Task: estimate the HSE06 result for PaLaNa2S4 (P2/m).
Answer: calculated E_gap 0.0 eV

Q: What does r²SCAN give for Pt2Si3 (P63/mmc)?
A: The unscreened free-carrier plasma energy ħω_p is 6.06 eV, the lowest principal unscreened plasma frequency is 4.94 eV, the −ε′/ε″ (633 nm) is 0.03, the solar absorptance of an opaque sample is 43 %, the visible light transmittance of a 10 nm film is 35 % and the avg. Im ε_inter for λ from 800 to 2500 nm is 21.

Task: estimate the r²SCAN result for TiZrSc14 (Amm2).
Answer: worst-axis resistivity scaling figure of merit ρ_0 × λ 35.0 ×10⁻¹⁶ Ω m² and current spin polarization 30 %

Task: estimate the r2SCAN+D3(BJ)-ATM result for V5Cs2O13 (I4mm).
Answer: calculated largest gap near E_F 1.944 eV and calculated energy separation between the highest filled and lowest empty states 0.674 eV

Task: estimate the HSE06 result for the O(i) defect in CuBiO2 (P21/m) (remark: further charges may be stable).
Answer: (0/-1) acceptor level above the valence band 0.80 eV, (0/-1) acceptor level below the conduction band 1.03 eV, (-1/-2) double acceptor level above the valence band 1.40 eV and (-1/-2) double acceptor level below the conduction band 0.43 eV

Task: estimate the r2SCAN+rVV10 result for CuZn(110) bonded to rhombohedral perovskite-type LaAlO3(10−14).
Answer: film–substrate separation 2.27 Å

Q: What does r2SCAN+U give for PdMnY2O6 (P21/c) (at 300 kelvin)?
A: The cubic anharmonic force as a percentage of the harmonic force at classical thermal displacements is 16, the four-phonon scattering as a percentage of all scattering of heat-carrying phonons is 7 and the percentage contribution of tunneling to thermal conductivity is 10.

Q: What does r2SCAN+rVV10 give for BaMg2As2(0001) covered by Fe3C(010) (remark: this method failed a lab check: work of separation)?
A: The W_sep is 1.28 J m⁻².

Task: estimate the MACE-MPA-0 (machine-learned potential) result for SmRbO2 (R-3m) (uniaxially strained by +0.75% along [0001]).
Answer: E_strain 0.351 meV/atom and axial stress under uniaxial loading (tensile positive) 0.803 GPa

Task: estimate the r²SCAN result for W4Nb4Ta (I4/mmm).
Answer: elastic constant C11 359 GPa, elastic constant C12 170 GPa, elastic constant C13 164 GPa, elastic constant C33 383 GPa, elastic constant C44 56.6 GPa and elastic constant C66 55.2 GPa

Task: estimate the r2SCAN and r2SCAN+rVV10 result for Sb6O5F8 (P1).
Answer: maximum Pockels coefficient r_max 15.0 pm/V, largest product of the cubed refractive index and the Pockels coefficient 97.3 pm/V and largest electro-optic n³r normalised to the permittivity along the field 5.39 pm/V

Q: What does HSE06 give for NiPtF6 (R-3) (+1.5% biaxial strain in the (10-10) plane, other dimensions held)?
A: The minimum optical phonon frequency ω_min at the Γ point (imaginary modes negative) is 122.3 cm^-1.

Q: What does r²SCAN give for GaPO4 (P21)?
A: The heat of formation is -2.1 eV/atom.
Measurements on GaPO4 (trigonal, P3121) find a formation enthalpy of -1413 kJ/mol.

Task: estimate the r2SCAN+rVV10 with HSE06 band edges result for the Zn(As) defect in ZnK4As2 (R-3m) (optimal growth conditions for forming the defect).
Answer: defect formation energy at mid-gap 1.46 eV

Q: What does rev-vdW-DF2 give for the (100) facet of BiPd2Ca2 (P4/mbm) (3.9 Å thick film) (remark: doubtful: it includes the strain energy of another functional's geometry)?
A: The specific surface energy is 1.0 J m⁻².

Task: estimate the HSE06 result for NbYSrBaO6 (P-1).
Answer: calculated minimum direct energy gap 4.75 eV and calculated electronic band gap E_g with SOC included 4.72 eV

Task: estimate the r²SCAN result for Cu2AgTeS (P21/m) (remark: metallic, and in good metals electrons carry most of the heat).
Answer: bulk-to-shear modulus ratio 5.21, longitudinal sound velocity 2.98 km/s, transverse sound velocity 1.17 km/s, mean sound velocity v_m 1.32 km/s, Debye characteristic temperature 147 K and minimum lattice thermal conductivity 0.41 W/mK

Q: What does r²SCAN give for In2Ag4MgBa (R-3m)?
A: The wavelength of the reflectance dip is 560 nm and the reflectance at the local minimum of the reflection spectrum is 53 %.

Task: estimate the r2SCAN+rVV10 result for C10H8Br4Cu2S8 (P21/c).
Answer: elastic constant C44 6.6 GPa, elastic constant C55 12.1 GPa, elastic constant C66 8.5 GPa, elastic constant C15 4.6 GPa, elastic constant C25 -4.9 GPa and elastic constant C35 4.8 GPa

Task: estimate the r²SCAN result for the (11-20) facet of TlRbI2 (R3m) (12.3 Å thick film).
Answer: specific surface energy 0.2 J m⁻²

Task: estimate the r2SCAN+rVV10 result for Sn5PSe4 (I4/mmm).
Answer: average volume per atom 26 A^3/atom

Task: estimate the SevenNet-0 (machine-learned potential) result for CuInSeS (P-4) (2 + 2 superlattice).
Answer: G_VRH 16.45 GPa, Young's modulus E in the Hill approximation 44.71 GPa, Voigt-Reuss-Hill Poisson ratio ν_VRH 0.359, polycrystalline longitudinal elastic wave velocity v_l 3.823 km/s, transverse acoustic velocity v_T in polycrystalline form 1.792 km/s and Θ_D (elastic) 209.8 K

Task: estimate the r2SCAN+rVV10 shifted to the HSE06 gap result for C4H6N4O7 (P-1).
Answer: refractive index at 589 nm for light polarized at 23° to a 1.60, principal refractive index at 589 nm (30° from b) 1.77 and n(589 nm) at 41° from c 1.86

Q: What does HSE06 give for the silicon 2p3/2 core state in ZrSiO4 (I41/amd)?
A: The E_B referred to the valence-band maximum (VBM) is 98.18 eV.